DFT results

ordered Cs0.5Rb0.5FeCl4 (space group C2/m) by r2SCAN+U+rVV10 -> conventional cell volume 779.3 Å³, number of atoms in the cell 24, volume per atom 32.47 Å³
Ge7C (space group P-43m) by GFN1-xTB (tight binding) -> conventional cell volume (Z = 1) 170.1 Å³
CdLaLuSiO6 (space group R3) by r2SCAN+D4 -> conventional cell volume (hexagonal axes, 30 atoms) 355.2 Å³, volume per atom 11.84 Å³
MgZr2N2I4 (space group C2/m) by r2SCAN+rVV10 -> conventional cell volume 474.5 Å³, number of atoms in the cell 18